SnSi2O6 (C222)
functional: MACE-MPA-0 (machine-learned potential)
cell volume: 296.7 Å³
number of formula units Z: 2

FeCo2PdN (P4/mmm)
functional: r2SCAN+rVV10
cell volume: 54.62 Å³
number of formula units Z: 1

RbLuS2 (R-3m)
functional: DFT-r2SCAN
cell volume (hexagonal axes, 12 atoms): 313.6 Å³
volume per atom: 26.13 Å³

AgCuSn2 (P3m1)
functional: DFT-PBEsol
cell volume (4 atoms): 80.66 Å³

K2CuGa3Se6 (C2/c)
functional: PBE+D3
cell volume: 2489 Å³
number of formula units Z: 8

Na3ClF2 (P-3m1)
functional: r2SCAN+rVV10
cell volume (6 atoms): 88.52 Å³

Sc4CoZn3 (P4/mmm)
functional: DFT-r2SCAN
cell volume (Z = 1): 142.2 Å³
volume per atom: 17.78 Å³

Ne2MoS2 (P-3m1)
functional: r2SCAN+rVV10
cell volume (20 atoms): 372.4 Å³
volume per atom: 18.62 Å³

RhNiZn2 (P4/mmm)
functional: HSE03
cell volume (4 atoms): 50.85 Å³

GeV2O7 (R-3c)
functional: r2SCAN+rVV10
cell volume (hexagonal axes): 893.4 Å³
number of atoms in the cell: 60
volume per atom: 14.89 Å³

NaLi5O6 (R32)
functional: DFT-r2SCAN
cell volume (hexagonal axes, Z = 3): 325.3 Å³
volume per atom: 9.037 Å³

W3MoMn8 (P3m1)
functional: OFR2
cell volume: 144.3 Å³
number of atoms in the cell: 12

Ni3Pd5Se (Amm2)
functional: DFT-r2SCAN
cell volume (Z = 2): 260.5 Å³

ZrNiZnAl (P-6m2)
functional: r2SCAN+rVV10
cell volume: 122.4 Å³
number of formula units Z: 2

C18H19Cl2FeN6O3S2 (Cc)
functional: rVV10
cell volume (204 atoms): 2220 Å³

ScBa2TaO6 (Amm2)
functional: DFT-PBEsol
cell volume (20 atoms): 276.7 Å³

Rb3K2CuAsP (R3m)
functional: DFT-HSE06
cell volume (hexagonal axes, 24 atoms): 777.4 Å³

ordered Ga0.2Al0.8As (I-4m2)
functional: DFT-HSE06
cell volume: 456.7 Å³
number of atoms in the cell: 20

LiNiMn2F7 (P-1)
functional: DFT-HSE06
cell volume (Z = 2): 264.7 Å³

BAlN2 (R-3m)
functional: DFT-PBEsol
cell volume (hexagonal axes): 81.34 Å³
number of atoms in the cell: 12
volume per atom: 6.779 Å³

Cs2PbSe2O8 (R-3m)
functional: r2SCAN-L
cell volume (hexagonal axes, 39 atoms): 700.0 Å³

Sm3Co9Ga2Si4 (Cmmm)
functional: DFT-PBE
cell volume: 520.2 Å³
number of atoms in the cell: 36
volume per atom: 14.45 Å³

ZrRuSi (Pnma)
functional: DFT (LDA)
cell volume: 187.1 Å³
number of atoms in the cell: 12
volume per atom: 15.60 Å³

hexagonal Laves phase zirconium dialuminide
functional: MACE-MPA-0 (a learned potential that was trained on PBE), at its own relaxed structure and not DFT's
cell volume (12 atoms): 212.3 Å³
volume per atom: 17.69 Å³

Y2PdAg (Fm-3m)
functional: BEEF-vdW
cell volume (16 atoms): 371.5 Å³

Al6N4AsP (Cm)
functional: TM
cell volume: 314.7 Å³
number of atoms in the cell: 24
volume per atom: 13.11 Å³

Hf3Zr3Ta2N2 (Fmmm)
functional: DFT-PBEsol
cell volume: 694.4 Å³
number of formula units Z: 4

BaZrN2 (P4/nmm)
functional: DFT-r2SCAN
cell volume (Z = 2): 146.1 Å³

Ca2LuAgSe4 (Cmmm)
functional: r2SCAN+rVV10
cell volume: 390.2 Å³
number of formula units Z: 2
volume per atom: 24.39 Å³

TiN (Pm-3m)
functional: MACE-MPA-0 (machine-learned potential)
cell volume: 70.25 Å³
number of formula units Z: 3

OsCl4 (Cmmm)
functional: PET-OMat-S+D3(BJ) (machine-learned potential)
cell volume (Z = 2): 234.1 Å³

C2H7B7P2ICl (P21/c)
functional: DFT-r2SCAN
cell volume (80 atoms): 1154 Å³